La₂CoNiSe₆ (R-3) by PBEsol -> unit cell volume (hexagonal axes) 615.2 Å³, number of formula units Z 3
MnCu4In3 (P3m1) by PET-OMat-S (machine-learned potential) -> unit cell volume (Z = 1) 138.5 Å³
RbKBi₂F₈ (C2/m) by r2SCAN (remark: doubtful: two programs disagree under PBEsol) -> unit cell volume 424.7 Å³, number of formula units Z 2
AgInTe₄ (P-1) by r2SCAN -> unit cell volume 183.8 Å³, number of formula units Z 1
Sr₂Sc₂O₅ (P4/mmm) by r2SCAN -> unit cell volume 130.8 Å³, number of formula units Z 1, volume per atom 14.53 Å³
Sc₂InN₃ (C2/m) by LDA -> unit cell volume (Z = 4) 270.7 Å³
Zr₂CuSi₂ (C2/m) by r²SCAN+rVV10 -> unit cell volume 324.6 Å³, number of atoms in the cell 20, volume per atom 16.23 Å³
Tl₄AgNb₃O₁₄ (R-3m) by r2SCAN -> unit cell volume (hexagonal axes, Z = 3) 873.8 Å³
MgNbPd₆ (P4/mmm) by SG4 -> unit cell volume (8 atoms) 119.2 Å³, volume per atom 14.90 Å³
Ba₃InS₄Cl (I4/mcm) by r²SCANh -> unit cell volume 1022 Å³, number of formula units Z 4, volume per atom 28.38 Å³
AlB₃P₂As₂ (P3m1) by GFN1-xTB (tight binding) -> unit cell volume 115.7 Å³, number of atoms in the cell 8
A15 Nb₃In by MS-B86bl -> unit cell volume (8 atoms) 148.5 Å³
D022 VAl₃ (I4/mmm) by r2SCAN -> unit cell volume (Z = 2) 115.3 Å³
BaMg2Ge2 (I4/mmm) by PET-OMat-S (machine-learned potential) -> unit cell volume (10 atoms) 251.8 Å³
Be2Ga5AlI12 (P21) by r²SCAN+rVV10 -> unit cell volume 1438 Å³, number of atoms in the cell 40
CdTl₂Cl₂ (I4/mmm) by PBEsol -> unit cell volume (Z = 2) 339.6 Å³